Calculated properties

## VFe4Zn in F-43m
DFT (r2SCAN) results
real permittivity ε′ at 633 nm: 1.9
dielectric loss factor ε″ at 633 nm wavelength: 25

## δ-AuSn in P63/mmc, +2.4% biaxial strain in the (0001) plane
vdW-DF results
remark: without LO-TO splitting
highest Γ-point phonon frequency: 139 cm^-1

## TaNbPt2 in Cmmm
DFT (r2SCAN) results
ρ × λ (worst axis): 9.57 ×10⁻¹⁶ Ω m²

## half-Heusler ScAgC
DFT (r2SCAN) results
formation energy: 0.06 eV atom⁻¹